First-principles data

GaAlO3 in R-3 by r²SCAN -> average linear thermal expansion coefficient at 300 K 5.896 ×10⁻⁶ K⁻¹, α_⊥c(300 K) 5.398 ×10⁻⁶ K⁻¹, linear expansion coefficient α_∥c at 300 K 6.893 ×10⁻⁶ K⁻¹, mean Gruneisen parameter ⟨γ⟩ (300 K) 1.394, molar heat capacity at constant pressure and 300 K 85.85 J/(mol K), absolute entropy at 298.15 K 64.50 J/(mol K)
AgIrMoW, (001) thin film, approximately 10 Å thick, indexed in the ordered unit cell, with Nb on the outermost Mo sites by PBEsol+DMFT -> electronic specific heat coefficient C_el/T 8.244 mJ/(mol K²)
NPdScTi₂ in I4/mcm, tetragonal by PBEsol+DMFT -> electronic specific heat coefficient C_el/T 6.915 mJ/(mol K²)
CoSi₂WZr in I-4m2, tetragonal, (001) biaxial strain, ε = +3% by PBEsol+DMFT -> electronic specific heat coefficient C_el/T 18.845 mJ/(mol K²)
CoHfSi in Pnma, orthorhombic by r²SCAN -> convex hull distance ΔE_hull 0.0 meV/atom, energy of cohesion 6.06 eV per atom, density of states at the Fermi level 0.40 per eV per atom, unrenormalised electronic heat capacity coefficient 2.82 mJ/(mol K²), ρ 10.25 g cm⁻³, E_form (SOC) -0.806 eV per atom
CaNi₇O₁₂ in Im-3, cubic by r2SCAN+U -> convex hull distance ΔE_hull 72 meV/atom, density of states at the Fermi level 0.15 per eV per atom, unrenormalised electronic heat capacity coefficient 7.0 mJ/(mol K²), ρ 5.81 g cm⁻³
O₅Sr₂Ti₂ in Pmmm, orthorhombic by PBEsol+DMFT -> electronic specific heat coefficient C_el/T 13.905 mJ/(mol K²)
Ag₃Ni₂Sc₃ in P-62m, hexagonal by r²SCAN -> convex hull distance ΔE_hull 36 meV/atom, energy of cohesion 4.09 eV per atom, density of states at the Fermi level 0.78 per eV per atom, unrenormalised electronic heat capacity coefficient 14.80 mJ/(mol K²), ρ 6.90 g cm⁻³
Ge₂PdPtSi₂ in R-3m, rhombohedral by PBEsol+DMFT -> electronic specific heat coefficient C_el/T 5.208 mJ/(mol K²)
MgCuP in P4/nmm by r²SCAN -> min. optical phonon freq. at Γ (imag. as negative) 100.0 cm-1, average linear thermal expansion coefficient at 300 K 18.84 ×10⁻⁶ K⁻¹, α_⊥c(300 K) 21.35 ×10⁻⁶ K⁻¹, linear expansion coefficient α_∥c at 300 K 13.82 ×10⁻⁶ K⁻¹, mean Gruneisen parameter ⟨γ⟩ (300 K) 2.169, molar heat capacity at constant pressure and 300 K 71.22 J/(mol K)
Ca₂InNSn in P4/mmm, tetragonal by r²SCAN -> convex hull distance ΔE_hull 86 meV/atom, energy of cohesion 3.59 eV per atom, density of states at the Fermi level 0.30 per eV per atom, unrenormalised electronic heat capacity coefficient 3.55 mJ/(mol K²), ρ 5.00 g cm⁻³, E_form (SOC) -0.669 eV per atom
stannite BeCu₂S₄Sn by PET-OMAD-S (machine-learned potential) -> min. optical phonon freq. at Γ (imag. as negative) 84.33 cm-1, average linear thermal expansion coefficient at 300 K 7.859 ×10⁻⁶ K⁻¹, mean Gruneisen parameter ⟨γ⟩ (300 K) 0.940, molar heat capacity at constant pressure and 300 K 175.52 J/(mol K), absolute entropy at 298.15 K 226.08 J/(mol K)